DFT results

Crystal, Symmetry, Case, Theory, Result, expt.
CdCl2-type CdBr2, -, -, HSE06, calculated lowest direct band-gap energy E_dir 3.929 eV, band gap = 4.47 eV
NaPb2SbS4, Cm, -, r²SCAN+rVV10, atomic volume 25.8 Å³ per atom, -
sulvanite Cu3NbS4, "P-43m, cubic", +2% axial strain in the [001] direction, HSEsol, calculated lowest direct band-gap energy E_dir 3.114 eV, -
HfMnAs2 (hafnium manganese arsenide), "P3m1, trigonal", -, r2SCAN, magnetic moment 0.00 Bohr magnetons per atom, -
BaSi3 (barium silicide), "P21/m, monoclinic", -, r²SCAN+rVV10, ΔHf -0.26 eV/atom, -
antifluorite K2PtCl6, -, -, PBEsol, ΔHf -1.28 eV/atom, "formation enthalpy = -1238.5 kJ/mol, or -1.4262 eV/atom (single crystal, 298 K)"
1T-SnSe2, -, -, GW (G0W0 from LDA), calculated lowest direct band-gap energy E_dir 1.239 eV, "smallest direct gap = 1.62 eV (CdI2 type (C6), direct transition, optical absorption)"
ordered Cd0.5Zn0.5S, "P-4m2, tetragonal", "biaxial ε∥ = -2.4%, (001) plane", PET-OMAD-S+D3(BJ) (machine-learned potential), lowest ω_opt(Γ) (< 0 if imaginary) 61.25 cm⁻¹, -
CsFeO2 (cesium iron oxide), "Fd-3m, cubic", -, "r²SCAN+U fit to orders, Monte Carlo", Néel point from a spin-model fit to magnetic orders 946 K, -
Rb2PdS6 (rubidium palladium sulfide), "Pccm, orthorhombic", -, r²SCAN+rVV10, calculated density 3.29 g cm⁻³; cohesive energy 3.32 eV/atom, -
ScInN2, P4/mmm, at 3 GPa, LDA, atomic volume 11.4 Å³ per atom, -
antifluorite Rb2S, "Fm-3m, cubic", -, HSE06, calculated lowest direct band-gap energy E_dir 3.457 eV, -
KLi2PS4, "I-42m, tetragonal", -, G0W0 from r²SCAN, minimum direct G0W0 band gap (r2SCAN starting point) 4.61 eV; r2SCAN-based G0W0 direct–fundamental gap difference 0.00 eV, -
MgBe2O3, Pbcn, -, r2SCAN, atomic volume 8.2 Å³ per atom, -
LaFeO2S, "P4/mmm, tetragonal", -, PET-OMat-S (machine-learned potential), lowest ω_opt(Γ) (< 0 if imaginary) -198.0 cm⁻¹, -
KVF3, C2221, -, r²SCAN+rVV10, site magnetic moment (max.) 2.14 Bohr magnetons; saturation magnetic polarisation Js 0.00 T; magnetic energy difference ΔE = E_other − EFM (lowest-energy other order) -121.8 meV per magnetic atom, -